Computed values

Within DFT-PBE, AgCNi3 [Pm-3m, #221] (on the lattice of MgCNi3) is found to have a magnetic moment of 0.0 Bohr magnetons per atom.
ZrB6 [Pm-3m, #221] was studied in DFT-PBE, where its enthalpy of formation equals 0.0 eV per atom.
Ta2FeB2 [P4/mbm] was studied in r2SCAN with spin-orbit coupling, self-consistent, where its K (self-consistent r2SCAN+SOC) equals -3.49 MJ/m³ and its self-consistent r2SCAN magnetic anisotropy energy per magnetic atom equals -1.227 meV.
K2CuF5 [P4/mmm, #123] was studied in DFT-r2SCAN, where its calculated minimum direct band gap equals 1.40 eV.
YPtGe [Amm2, #38] was studied in DFT-r2SCAN, where its enthalpy of formation equals -1.1 eV per atom.
Ag2MgTe2 [P-3m1, #164] was studied in DFT-HSE06, where its calculated bandgap energy equals 1.3 eV.
InBN2 [P-4m2, #115] was studied in DFT-PBE, where its softest optical mode frequency at q = 0 (negative if unstable) equals 239.8 1/cm.
BeMnAl2O6 [P-1, #2] was studied in DFT-r2SCAN, where its enthalpy of formation equals -2.8 eV per atom.
Within DFT-r2SCAN, Mn4FeIr3 [P4/mmm, #123] is found to have an enthalpy of formation of -0.4 eV per atom.
HfBeB [I41md] was studied in PBEsol with the coupling to phonons, where its electronic specific heat coefficient γ equals 4.03 mJ/(mol K²).
Within DFT-r2SCAN, Ba2PbTiO6 [Fm-3m, #225] is found to have a density of 7.35 g/cc, an energy above the lowest-energy combination of other phases of 5 meV per atom and a crystal binding energy relative to isolated atoms of 5.52 eV per atom.
NaIrB [P4/nmm, #129] was studied in r2SCAN, for the best-conducting or the mean polarisation (remark: above a zero of ε1 at 1.36 eV that is too damped to count), where its lowest plasmon energy for the most conductive or the average polarisation equals 8.82 eV.
Within DFT-PBE, villiaumite (sodium fluoride) is found to have a me* of 0.56 mₑ.
chalcopyrite CuTlSe2 (110) (8.3 Å film) was studied in DFT-HSE06, where its calculated bandgap energy equals 0.8 eV.
Y2CuO4 [Cmce, #64] was studied in the learned potential PET-MAD, at its own relaxed structure and not DFT's, where its MLIP-relaxed volume equals 12.43 A^3/atom, its formation energy ΔEf with structures relaxed and evaluated by a machine-learned interatomic potential equals -2.969 eV per atom and its MLIP energy above competing phases (MLIP-relaxed structures) equals 18 meV per atom.
Within HSE06+D3, wurtzite indium(III) phosphide is found to have a magnetic moment of 0.0 Bohr magnetons per atom.
Within r2SCAN+U, BeMnSiO4 [P21, #4] is found to have a maximum magnetic moment on an individual atom of 4.15 μB, a magnetization of 0.00 T and an E(lowest non-FM order) − E(FM) of -23 meV per magnetic atom.
Within SevenNet-0+D3(BJ) (machine-learned potential), β-YDS (110) (10.8 Å film) is found to have a surface energy per unit area of 1.2 J m⁻².
Within DFT-r2SCAN, Sc2TiN3 [I4/mmm] is found to have a lowest principal plasma energy of 4.96 eV, a solar absorptance of a flat surface of 55 %, a localized surface plasmon resonance quality factor −ε1/ε2 at 633 nm of 0.00, a reflectance at 633 nm of 12 %, a T_vis (daylight, 10 nm thick film) of 70 % and a polarization-dependent reflectance difference (633 nm) of 1 points.
Within PBE0, RaHfF6 [Fm-3m] is found to have a cell volume per atom of 26 A^3/atom.
C4N4S [Cm, #8] was studied in r2SCAN+D4, where its cell volume per atom equals 20 A^3/atom.
Within r2SCAN+rVV10, thorium nitride fluoride [R-3m, #166] is found to have a cell volume per atom of 16 A^3/atom.
caesium auride [Pm-3m, #221] was studied in DFT-PBEsol, where its Poisson's ratio (Voigt–Reuss–Hill average) equals 0.271, its polycrystalline longitudinal sound velocity equals 1.850 km s⁻¹, its transverse sound velocity vt of the polycrystalline aggregate equals 1.037 km s⁻¹ and its Debye temperature from elastic constants equals 104.3 K. In the lab, it shows a Debye temperature of 72 K (CsCl type, 4.2 K, from recoil-free fraction relative to metallic Au, at 1 bar, 197Au Mössbauer spectroscopy).
caesium triiodide (001) [Pnma, #62] (15.1 Å film) was studied in HSE06@PBE, where its surface ionisation energy equals 6.6 eV.
Within DFT-PBE, octalithium stannate [R-3, #148] is found to have a density of 3.32 g/cc, an energy above the lowest-energy combination of other phases of -14 meV per atom and a crystal binding energy relative to isolated atoms of 4.19 eV per atom.
Within r2SCAN+rVV10, BaAg2Se2 [I4/mmm] is found to have a cell volume per atom of 25 A^3/atom.
LaCo2Ge2 [I4/mmm, #139] was studied in DFT-PBEsol, where its density equals 8.07 g/cc and its DOS at EF equals 0.75 per eV per atom.
Within DFT-r2SCAN, Lu2USc2Pt5 [Cmcm, #63] is found to have a maximum magnetic moment on an individual atom of 2.01 μB, a magnetization of 0.00 T, an unsigned degree of spin polarisation at EF of 0.0 % and an E(lowest non-FM order) − E(FM) of -6 meV per magnetic atom.
LuTaN2 [P63/mmc, #194] was studied in DFT-r2SCAN, where its enthalpy of formation equals -1.7 eV per atom.
Within DFT-HSE06, a nanosheet of WSTe (two layers, turned 180°, S over W) is found to have a calculated minimum direct band gap of 0.800 eV.
ZrTi3H4 [Cmmm, #65] was studied in DFT-r2SCAN, where its maximum phonon frequency ω_max at the Gamma point (no NAC) equals 1405 1/cm, its min. optical phonon freq. equals 156 1/cm and its in-phase vibration frequency of H and its periodic replicas equals 1296 1/cm.
Within DFT-r2SCAN, La5LuGe2 [Amm2, #38] is found to have a calculated bandgap energy of 0.0 eV.